## triclinic copper niobium oxide CuNbO$_{3}$ (space group P$\bar{1}$)
DFT-r2SCAN results
effective mass of electrons at an angle of 12° to [1$\bar{1}$1]: 0.86 m₀
effective mass of electrons at an angle of 18° to [110]: 2.7 m₀
effective mass of electrons at an angle of 3° to [011]: 5.5 m₀

## orthorhombic zinc vanadium oxide ZnV$_{3}$O$_{8}$ (010) (space group Iba2), outermost layer a half layer of O, subsurface a half layer of O and O, from the bulk band edges
r2SCAN+U results
surface electron affinity χ: 5.92 eV

## tetragonal intermetallic PtAu$_{2}$Zn (space group P4/mmm)
DFT-r2SCAN results
remark: metallic, and in good metals electrons carry most of the heat
carrier thermal conductivity LσT at 300 K calculated with PBEsol: 74 W/m-K
ratio of bulk to shear moduli (K/G): 3.25
longitudinal speed of sound: 3.82 km s⁻¹
transverse speed of sound: 1.79 km s⁻¹
average sound velocity: 2.01 km s⁻¹
T$_{Debye}$: 238 K
minimum lattice contribution to the thermal conductivity: 0.65 W/m-K

## orthorhombic strontium lanthanum indium oxide SrLaInO$_{4}$ (space group Pca2$_{1}$), Sr monovacancy, growth conditions giving the lowest defect formation energy
r2SCAN with HSE06 band edges results
formation energy with the Fermi level at midgap: 1.54 eV

## monoclinic ordered SnS$_{0.75}$Se$_{0.75}$Te$_{0.5}$ (space group Pm)
r2SCAN+rVV10 results
avg. distance from S to its 3 NNs: 2.620 Å

## BaCaV2O7 (space group Pnma)
r2SCAN shifted to the HSE06 gap results
n$_{∞}$: 1.93
electronic contribution to the dielectric constant: 3.73
589 nm refractive index: 1.98
optical birefringence (λ → ∞): 0.013
birefringence at a wavelength of 589 nm: 0.013
Abbe number V$_{d}$: 29

## rhombohedral Y$_{8}$As$_{3}$PSe$_{3}$ (space group R$\bar{3}$m)
r2SCAN+rVV10 results
CIE L*: 51
a*: 3
yellowness (b*): -13
chroma C*: 13

## monoclinic intermetallic MgZrZn$_{11}$ (space group C2/m)
DFT-r2SCAN results
volume: 15.1 Å³/atom